crystal  space group  case  theory  remark  result
Ga8Se5S3  P3m1  +2% biaxial strain in the (0001) plane  PBEsol+D3(BJ)  -  volume 23 Å³/atom
BrSeU  #2  -  r2SCAN+rVV10  -  VBM offset between the two spin channels 2.00 eV; energy separation between the spin-up and spin-down conduction band minima 0.50 eV
As2CoZr6  #189  -  r²SCAN  -  one-dimensional rms displacement of Zr atoms at 298 K 0.069 Å; one-dimensional rms displacement of Co atoms at 298 K 0.084 Å; one-dimensional rms displacement of As atoms at 298 K 0.069 Å
MgNiRuSi  #216  -  HSE  -  calculated band gap 0.0 eV
PtRh2  #62  -  r²SCAN  -  σ_abs/V for a small spherical nanoparticle in water at λ = 400–700 nm 7.1 μm²/μm³; σ_abs/V for a small spherical nanoparticle in water at λ = 700–1350 nm 1.5 μm²/μm³
Co7Ge6Zr4  #229  -  r²SCAN  -  unit cell dimension a 7.825 Å; density 8.410 g cm⁻³; average nearest-neighbor distance ⟨d_NN⟩ 2.500 Å
Co2Si3Ta  #115  -  optB86b-vdW  -  mean density of states in a window of roughly ±0.2 eV centred on E_F 0.415 states/eV per atom
La2Te5Yb2  #11  -  r2SCAN+rVV10  -  volume 33 Å³/atom
glassy Sb-Te-Si (37 at.% Te and 15 at.% Si, balance Sb)  -  -  r2SCAN with HSE06's shift  a learned potential made the glass  index of refraction at 1550 nm 5.024
CeFN  #129  -  r²SCAN  -  convex hull distance ΔE_hull 0.0 meV atom⁻¹; atomization energy per atom 6.06 eV per atom; density 6.55 g cm⁻³
NPdTi2V  #123  -  r²SCAN  -  reflectance at 450 nm 53 %; reflectance at 550 nm 56 %; reflectance at 633 nm 57 %; reflectance at 650 nm 57 %
F7La5O4  #5  -  r²SCAN  -  convex hull distance ΔE_hull 15 meV atom⁻¹; atomization energy per atom 6.55 eV per atom; density 6.01 g cm⁻³
Ba2Cl2O2Zn  #12  -  HSE  -  calculated minimum direct band gap 5.668 eV
alpha-O5V2  -  point defect F_O, Wyckoff site 4e at 0.25, 0.1, 0.49, growth conditions giving the lowest defect formation energy  r2SCAN+rVV10 with HSE06 band edges  -  energy of defect formation with the Fermi level at the gap centre -0.40 eV
FeMg14O16V  #123  -  r2SCAN+U  -  mean Bader atomic volume of magnesium 4.5 Å^3; mean Bader atomic volume of iron 9.0 Å^3; mean Bader atomic volume of vanadium 9.3 Å^3; mean Bader atomic volume of oxygen 13.8 Å^3
PPdTi  #189  -  r²SCAN  -  Drude plasma frequency 2.36 eV; rms band velocity at the Fermi level 2.63 ×10⁵ m/s; product of electrical resistivity ρ and carrier mean free path λ 24.1 ×10⁻¹⁶ Ω m²; plasma frequency along the direction where it is lowest 1.92 eV; largest principal plasma frequency 3.06 eV; ρ_0λ along the best axis 14.3 ×10⁻¹⁶ Ω m²